Simulation summary

With LDA, we obtain for normal spinel Al2MgO4 a unit-cell volume of 519.5 Å³ and a number of formula units Z of 8. Calculations on S4SeZn5 [I-4, tetragonal] with HSE06 yield a unit-cell volume of 411.4 Å³ and a number of formula units Z of 2. With r²SCAN+rVV10, we obtain for Ba2SeZn3 [R-3m, rhombohedral] a unit-cell volume (hexagonal axes) of 548.5 Å³ and a number of formula units Z of 3. Calculations on MoSnY [P4/nmm, tetragonal] with HSE06 yield a unit-cell volume (Z = 2) of 133.6 Å³. Calculations on RaGa2As2O7 [R32] with r2SCAN yield a unit-cell volume (hexagonal axes) of 641.9 Å³, a number of atoms in the cell of 36 and a volume per atom of 17.83 Å³. Calculations on Fe13Ge2Sn [P4/mmm, tetragonal] with PBEsol yield a unit-cell volume of 186.2 Å³ and a number of formula units Z of 1. Calculations on Cd3Se4Sn [I-42m, tetragonal] with mBEEF yield a unit-cell volume (Z = 2) of 503.9 Å³. With HSE06, we obtain for CdHg5Te6 [P31m, trigonal] a unit-cell volume of 423.2 Å³ and a number of atoms in the cell of 12. Calculations on Sc5Sn3 [P6_3/mcm, hexagonal] with PBE+D3 yield a unit-cell volume (16 atoms) of 362.2 Å³. Calculations on BiHf2O7Pr [Ima2, orthorhombic] with r2SCAN yield a unit-cell volume of 628.3 Å³ and a number of formula units Z of 4. With r2SCAN, we obtain for Cu2F6Pd [P2_1/c, monoclinic] a unit-cell volume (18 atoms) of 219.8 Å³. Calculations on C4SiTaTi6 [P-6m2, hexagonal] with r²SCAN+rVV10+SOC yield a unit-cell volume (Z = 1) of 148.8 Å³. With HSE06, we obtain for LaPt4 [I4/mmm, tetragonal] a unit-cell volume (Z = 2) of 190.2 Å³. With r²SCAN+U, we obtain for Mn2O7RaY2 [I4/mmm, tetragonal] a unit-cell volume (Z = 2) of 307.2 Å³. With r2SCAN, we obtain for La2MgSc [P4/mmm, tetragonal] a unit-cell volume of 124.3 Å³ and a number of formula units Z of 1. With PET-OMat-S (machine-learned potential), we obtain for wurtzite BP [P6_3mc, hexagonal] a unit-cell volume of 47.09 Å³ and a number of formula units Z of 2. Calculations on CuTcOCl3 [Pmmn] with r²SCAN+rVV10 yield a unit-cell volume of 221.0 Å³ and a number of atoms in the cell of 12. Calculations on Al5P3As2 [Imm2] with PET-OMAD-S+D3(BJ) (machine-learned potential) yield a unit-cell volume (20 atoms) of 416.6 Å³. With BLYP, we obtain for PbSe5Sn4 [R-3m, rhombohedral] a unit-cell volume (hexagonal axes, Z = 3) of 914.9 Å³. With HSEsol, we obtain for KCN [Pmmn] a unit-cell volume (6 atoms) of 132.4 Å³ and a volume per atom of 22.07 Å³. With r²SCAN+rVV10, we obtain for BeTe2Zn [P-4m2, tetragonal] a unit-cell volume of 100.7 Å³ and a number of formula units Z of 1. Calculations on BiN [R3m, rhombohedral] with r2SCAN yield a unit-cell volume (hexagonal axes) of 108.8 Å³ and a number of formula units Z of 3. Calculations on Mg3S3TeZn [Pm, monoclinic] with PBEsol yield a unit-cell volume of 191.5 Å³ and a number of formula units Z of 1. Calculations on Co3IrNi2Ta2 [Cmmm, orthorhombic] with HSE06 yield a unit-cell volume (Z = 2) of 202.4 Å³. Calculations on Al3O6Sc [R3, rhombohedral] with SevenNet-0 (machine-learned potential) yield a unit-cell volume (hexagonal axes, 30 atoms) of 283.5 Å³ and a volume per atom of 9.450 Å³. With LDA, we obtain for AsBaSn [P2_1/m, monoclinic] a unit-cell volume (6 atoms) of 185.0 Å³. Calculations on CaMn2B6 [Immm] with r2SCAN yield a unit-cell volume (18 atoms) of 165.8 Å³ and a volume per atom of 9.210 Å³. With r²SCAN+U, we obtain for Mn2O4V [Imma, orthorhombic] a unit-cell volume (28 atoms) of 313.0 Å³. Calculations on HfSnGe2O8 [Imm2] with PBEsol yield a unit-cell volume of 262.4 Å³ and a number of formula units Z of 2. With PET-OMAD-S (machine-learned potential), we obtain for Be4SSe3 [Amm2, orthorhombic] a unit-cell volume of 271.3 Å³, a number of atoms in the cell of 16 and a volume per atom of 16.96 Å³. With MACE-MPA-0+D3(BJ) (machine-learned potential), we obtain for La2O5Se [Aem2, orthorhombic] a unit-cell volume (Z = 8) of 1058 Å³. With MACE-MPA-0+D3(BJ) (machine-learned potential), we obtain for Al2CO [P-6m2] a unit-cell volume (Z = 1) of 43.10 Å³ and a volume per atom of 10.77 Å³.